First-principles data

Task: estimate the DFT-r2SCAN result for La2YAg2 in P21/m.
Answer: unit cell volume 282.9 Å³, number of formula units Z 2 and volume per atom 28.29 Å³

Q: What does DFT-PBE give for VMo2S4 in #12?
A: The unit cell volume (14 atoms) is 226.5 Å³.

Q: What does r²SCAN+D4 give for PtTe in #166?
A: The unit cell volume (hexagonal axes, 12 atoms) is 287.3 Å³ and the volume per atom is 23.94 Å³.

Task: estimate the r²SCAN+rVV10 result for CuIn2Te3I in Cm.
Answer: unit cell volume (Z = 2) 473.6 Å³

Task: estimate the DFT-r2SCAN result for LaSc2NC2 in P-3m1.
Answer: unit cell volume 87.17 Å³ and number of atoms in the cell 6

Task: estimate the MACE-MPA-0 (machine-learned potential) result for TaMoRu2Ni2Si6 in Cm.
Answer: unit cell volume 366.0 Å³ and number of formula units Z 2

Q: What does r²SCAN+rVV10 give for MgZn2O3 in Cmc21?
A: The unit cell volume (Z = 4) is 282.0 Å³.

Q: What does BEEF-vdW give for Na3As-type K3As in P63/mmc?
A: The unit cell volume is 320.1 Å³ and the number of formula units Z is 2.

Q: What does rev-vdW-DF2 give for BaI2F in P4/nmm?
A: The unit cell volume is 274.3 Å³ and the number of atoms in the cell is 8.

Task: estimate the HSEsol result for NbSbO4 in Pna21.
Answer: unit cell volume (24 atoms) 316.8 Å³

Task: estimate the DFT-r2SCAN result for ZnGeO3 ilmenite.
Answer: unit cell volume (hexagonal axes, 30 atoms) 295.9 Å³ and volume per atom 9.862 Å³

Q: What does DFT-HSE06 give for Pt2AgAu in #10?
A: The unit cell volume is 64.49 Å³ and the number of formula units Z is 1.

Q: What does DFT-PBE give for LaCo2B in #180?
A: The unit cell volume (Z = 3) is 170.9 Å³ and the volume per atom is 14.24 Å³.

Q: What does PET-OMAD-S (machine-learned potential) give for NbAl3 in Pm-3m?
A: The unit cell volume (Z = 1) is 62.17 Å³.

Q: What does MACE-MPA-0+D3(BJ) (machine-learned potential) give for GeSiC2 in #187 (remark: doubtful: it relaxed to a cell whose proportions differ from the given one's by over 8%)?
A: The unit cell volume is 61.46 Å³ and the number of formula units Z is 1.

Q: What does DFT-PBEsol give for MoFePt2 in #47?
A: The unit cell volume (4 atoms) is 56.46 Å³.